Simulation summary

[r2SCAN shifted to the HSE06 gap] monoclinic Ag3SeF [P21/c]: theoretical onset above band gap = 0.04 eV, onset of direct absorption at 10 per μm = 1.79 eV, direct absorption at 589 nm = 17 per μm, efficiency of an ideal solar cell 0.5 μm thick by direct absorption = 21.8 %
[r2SCAN+rVV10] orthorhombic Y2TeS2 [Immm]: rms displacement along one axis at 298 K (Y) = 0.092 Å, rms displacement along one axis at 298 K (Te) = 0.189 Å, rms displacement along one axis at 298 K (S) = 0.095 Å
[r2SCAN+rVV10] monoclinic Fr2Pu3S6 [C2/m]: states at Fermi level with spin-orbit coupling = 0.82 per eV per atom
[r2SCAN] triclinic Ni7PtGe8 [P-1], (11-2) face, no spin: surface energy = 1.34 J/m²
[LDA] rhombohedral Ga2S2Se [R-3m]: density of states within about 0.2 eV of the Fermi level = 0.224 states/eV per atom
[HSE06] C8H8N4O2S [Cc]: theoretical least direct gap = 4.80 eV, theoretical band gap with spin-orbit coupling = 4.75 eV
[r2SCAN+rVV10] triclinic In4Sn3O12(01-1) on top of hexagonal MoTe2(0001): work of separation = 0.56 J/m², shortest distance across = 3.14 Å, interface dipole = 0.59 eV
[r2SCAN] orthorhombic Ti3S [Cmcm]: bulk modulus = 149 GPa
[r2SCAN+rVV10 with HSE06 band edges] triclinic C6H5K2NaO7 [P-1], H vacancy (V_{H}), site 2i at 0.28 0.7 0.89 (remark: further charges may be stable): unpaired electrons (charge +1) = 0.00, unpaired electrons (charge 0) = 1, unpaired electrons (charge -1) = 0.00
[MACE-MPA-0 (machine-learned potential)] monoclinic AgZnBi [C2/m]: lowest optical phonon at the zone centre (negative if imaginary) = 26.70 cm⁻¹
[r2SCAN with HSE06 band edges] Ba3CaSi2 [Ibam], K on Ba's site, site 4a at 0 0 0.25, in the growth that favours it most: formation energy with Fermi level at valence band top (charge 0) = 0.85 eV, formation energy with Fermi level at valence band top (charge -1) = 0.86 eV
[r2SCAN] PdSnTeSe3 [P21], +1% uniaxial strain along [010]: lattice constant a = 6.564 Å, lattice constant b = 6.217 Å, lattice constant c = 7.882 Å, density = 6.089 g/cm³, mean distance to the nearest neighbour = 2.551 Å, shortest distance from Pd to its first shell of neighbours = 2.460 Å
[HSE06] a-SiN1.333, Au atom occupying a Si site (Au_{Si}) (remark: this method missed its lab check in oxides; a learned potential made the glass): standard deviation over sites of the vertical level above valence band (charge 0 to -1) = 0.83 eV, standard deviation over sites of the vertical level above valence band (charge -1 to -2) = 0.82 eV, standard deviation over sites of the vertical level above valence band (charge -2 to -1) = 0.70 eV, standard deviation over sites of the vertical level above valence band (charge -2 to -3) = 0.79 eV, standard deviation over sites of the vertical level above valence band (charge -3 to -2) = 0.34 eV
[GAM] tetragonal AgHg2InTe4 [I-42m]: theoretical gap between filled and empty levels = 0.000 eV
[r2SCAN] Sr10Cu5W4MoO30 [I4/m]: electron density of states mass = 1.8 m_e, effective density of conduction states at 300 K = 6.2e+19 per cm³, distance to the next conduction band of its spin = 0.13 eV, hole mass = 12 m_e, hole density of states mass = 6.6 m_e, effective density of valence states at 300 K = 4.3e+20 per cm³
[r2SCAN+U] marokite-type Mn3O4: hole mass (along a) = 2.7 m_e, hole mass (along b) = 6.9 m_e, hole mass (along c) = 47 m_e
[r2SCAN+U] lammerite-beta (Cu3(AsO4)2) [P21/c]: nearest neighbours (As–O) = 1.67 Å, nearest neighbours (Cu–O) = 1.91 Å
[r2SCAN+rVV10 with HSE06 band edges] orthorhombic KCu2NbSe4 [Ama2], interstitial H atom (H_{i}): zero phonon line (electron capture at charge 0) = 1.20 eV, relaxation energy (electron capture at charge 0) = 0.49 eV, mean phonon energy (electron capture at charge 0) = 68 meV, classical barrier to nonradiative capture (electron capture at charge 0) = 0.25 eV, emission peak if radiative (electron capture at charge 0) = 0.71 eV, emission width at 300 K (electron capture at charge 0) = 0.46 eV
[r2SCAN] La5In4Al [P4/mmm]: states at the Fermi level per eV per atom of its element (La 5d) = 0.51, states at the Fermi level per eV per atom of its element (La 4f) = 0.052, states at the Fermi level per eV per atom of its element (In 5s) = 0.033, states at the Fermi level per eV per atom of its element (In 5p) = 0.19, states at the Fermi level per eV per atom of its element (Al 3p) = 0.15
[r2SCAN] cubic Gd3ZrO [Pm-3m]: net moment = 0.00 μB per atom
[r2SCAN] hexagonal ZrOsAs [P-62m], (11-21) face, OsAs-terminated, with Zr beneath and, on the other side, terminated by 2 As, with 2 Zr beneath: mean surface energy = 1.28 J/m², mean tensile surface stress averaged over directions = 2.7 N/m
[HISS] orthorhombic Co3In2B2 [Cmmm]: net moment = 0.63 μB per atom
[r2SCAN+rVV10] a-ZTO (Sn:Zn = 73:27) (remark: a learned potential made the glass; this method failed its lab check; its conductivities tend to be low): Allen-Feldman thermal conductivity (600 K) = 0.933 W/(m K)
[r2SCAN] KNb4O5F [P4/mmm]: states at the Fermi level = 0.18 per eV per atom
[r2SCAN] NiPtGa [Pnma]: elastic constant (C44) = 73.1 GPa, elastic constant (C55) = 26.1 GPa, elastic constant (C66) = 57.9 GPa
[r2SCAN] perovskite KZnF3: electron Frohlich coupling = 3.84, electron polaron binding = 182 meV, electron polaron mass = 1.1 m_e, hole Frohlich coupling = 7.97, mean longitudinal polar phonon = 45 meV
[r2SCAN+U] tetragonal MnSb2O4 [P42/mbc], at 600 K: cubic forces at classical thermal displacements percent of harmonic = 25, four phonon percent of heat carrying phonons scattering = 30, tunnelling percent of conductivity = 32
[HSE06+D3] gamma-CuI [F-43m]: isotropic shear modulus = 14.4 GPa, isotropic Young's modulus = 39.1 GPa, isotropic Poisson's ratio = 0.358, elastic constant C11 = 56.5 GPa, elastic constant C12 = 40.4 GPa, elastic constant C13 = 40.4 GPa [experiment: C11 = 45.1 GPa (sphalerite), C12 = 30.7 GPa (sphalerite)]
[r2SCAN+U] rhombohedral Ni2InSnO6 [R3]: energy of formation = -1.52 eV per atom
[r2SCAN] tetragonal Sc2MgMnC [P4/mmm] (remark: With all its spins parallel, the crystal lies 261 meV per spin above this order in r2SCAN, which is far more than in the model. So its spins don't follow the model, and none of these values can be relied on): Neel temperature = 851 K, mean field temperature = 1280 K, Curie Weiss temperature = 292 K, magnon bandwidth = 403 meV, fastest magnon speed = 73 km/s
[PET-OMat-S (machine-learned potential)] orthorhombic Sr2LiAgIn4Sn2 [Amm2]: volume = 27.5 Å³ per atom
[r2SCAN + spin-orbit coupling] orthorhombic Ca2CoNi2 [Immm]: orbital moments (spins along c, Co) = 0.064 μB, orbital moments (spins along c, Ni) = 0.036 μB, orbital moments (spins along a, Co) = 0.079 μB, orbital moments (spins along a, Ni) = 0.026 μB